Simulation summary

Experiment gives Ni2SiO4 (Fd-3m) a bulk modulus of 223 GPa (γ (spinel), isothermal, Birch-Murnaghan fit with K' fixed at 4, static compression). When Ni2SiO4 in Fd-3m is calculated with BLYP, the bulk elastic modulus is 183 GPa. When PbCdO3 in R-3 is calculated with HSE06, the calculated band gap Eg is 1.1 eV. When conduction electrons in CuPt-ordered InGaP2 in R3m is calculated with r2SCAN + SOC, the thermopower S with 1e+18 carriers/cm³ at 900 K is -406 μV K⁻¹, the thermopower S with 1e+19 carriers/cm³ at 900 K is -230 μV K⁻¹ and the thermopower S with 1e+20 carriers/cm³ at 900 K is -144 μV K⁻¹. We ran r2SCAN on Ni8ZnGe2 in Immm and found that its Vzz(Zn) is 0.26 ×10²¹ V/m², its asymmetry parameter of the electric field gradient at Zn is 0.57, its Zn quadrupolar coupling constant CQ (absolute value) is 0.770 MHz, its Zn NQR frequency ν_NQR (highest line) is 0.219 MHz, its Vzz(Ge) is -1.65 ×10²¹ V/m² and its asymmetry parameter of the electric field gradient at Ge is 0.77. We ran PBEsol on NiZnGa in P42/mmc and found that its c33 is 258.3 GPa, its c44 is 58.36 GPa, its Drude ħω_p (rms average over x, y and z) is 6.412 eV, its in-plane Drude plasma frequency is 6.846 eV, its intraband plasma energy for polarisation parallel to the c axis is 5.439 eV and its direction-averaged ρλ is 9.973 10⁻¹⁶ Ω m². When TiTaV2Ge2 in P4mm is calculated with AM05, the D(E) averaged from about 0.4 eV below to about 0.4 eV above EF is 0.537 states/eV per atom. We ran r2SCAN on LiMg4Ru2H13 (10-11) in P63/mmc (outermost layer MgH, subsurface MgH3) and found that its energy of filled surface states above the top of the valence band is 0.70 eV, its offset of the empty surface band minimum below the bulk CBM is 0.40 eV and its mean in-plane tensile surface stress is 0.1 N/m. When SrEuCu2Sn4 in Amm2 is calculated with r2SCAN, the magnitude of ms(Eu) with SOC is 6.84 Bohr magnetons.